GGA-PBEsol predicts that Fe5CoNi4 (space group P4/m) has a lowest Γ-point phonon frequency excluding acoustic modes (imaginary reported as negative) of 173.3 cm⁻¹.
GGA-PBEsol predicts that Nb3Pt4 (space group I4/mmm) has a lowest Γ-point phonon frequency excluding acoustic modes (imaginary reported as negative) of 61.64 cm⁻¹.
rev-vdW-DF2 gives AgHg2InSe4 (space group I-42m) (-1% biaxial strain in the (001) plane) a lowest Γ-point phonon frequency excluding acoustic modes (imaginary reported as negative) of 11.01 cm⁻¹.
PET-MAD-S 1.6 (machine-learned potential) predicts that GaAlB2N4 (space group Cm) has a lowest Γ-point phonon frequency excluding acoustic modes (imaginary reported as negative) of 203.2 cm⁻¹.
SevenNet-l3i5 (machine-learned potential) gives SnGe4SSe4 (space group R3m) (-1% [0001] uniaxial strain) a lowest Γ-point phonon frequency excluding acoustic modes (imaginary reported as negative) of 32.13 cm⁻¹.
PET-MAD-S 1.6 (machine-learned potential) gives Hg6ZnS2Se5 (space group R3m) ([0001]–[1-100] shear strain: +3.38%) a lowest Γ-point phonon frequency excluding acoustic modes (imaginary reported as negative) of 13.29 cm⁻¹.
r²SCAN gives Mg2CdZnO4 (space group P3m1) a lowest Γ-point phonon frequency excluding acoustic modes (imaginary reported as negative) of 55.94 cm⁻¹, a κl,avg (300 K) of 20.67 W/(m K), a κph(300 K) perpendicular to the c axis of 26.96 W/(m K), a phonon thermal conductivity along the c-axis at 300 K of 8.076 W/(m K) and an isotropic average of the lattice thermal conductivity tensor at 300 K in the absence of isotopic disorder of 22.03 W/(m K).
GGA-PBEsol gives Sr2OsRuFe2Si4 (space group C222) (remark: not the ground state) a lowest Γ-point phonon frequency excluding acoustic modes (imaginary reported as negative) of 102.3 cm⁻¹.
r²SCAN gives BeZn4S4Se (space group R3m) a lowest Γ-point phonon frequency excluding acoustic modes (imaginary reported as negative) of 46.54 cm⁻¹.
r²SCAN+D3(BJ)-ATM predicts that LaBi2O4Br (space group P4/mmm) (ε = +1.6% along [100], all other strain components zero) has a lowest Γ-point phonon frequency excluding acoustic modes (imaginary reported as negative) of 50.79 cm⁻¹, a one-third of the trace of the high-frequency dielectric tensor of 5.506 and an orientationally averaged refractive index in the long-wavelength limit of 2.346.
GGA-PBEsol predicts that TiRuCu4 (space group F-43m) has a lowest Γ-point phonon frequency excluding acoustic modes (imaginary reported as negative) of 97.01 cm⁻¹, an electron-phonon coupling constant λ of 0.401 and an electronic mean free path ℓ at 300 K of 2.591 nm.
BEEF-vdW predicts that In2Bi2Se5 (space group P-3m1) has a lowest Γ-point phonon frequency excluding acoustic modes (imaginary reported as negative) of -55.86 cm⁻¹.
PET-OMAD-S (machine-learned potential) gives Ti3InN (space group Pmmm) a lowest Γ-point phonon frequency excluding acoustic modes (imaginary reported as negative) of 111.2 cm⁻¹.
HSE gives Cu3PTe4 (space group P-43m) a lowest Γ-point phonon frequency excluding acoustic modes (imaginary reported as negative) of 55.38 cm⁻¹.
HSE predicts that CuAlSnSe4 (space group I-4) ((001) plane strained biaxially by +2%) has a lowest Γ-point phonon frequency excluding acoustic modes (imaginary reported as negative) of 63.48 cm⁻¹.
GGA-PBEsol predicts that BaPdZnAs2 (space group I-4m2) has a lowest Γ-point phonon frequency excluding acoustic modes (imaginary reported as negative) of -37.56 cm⁻¹.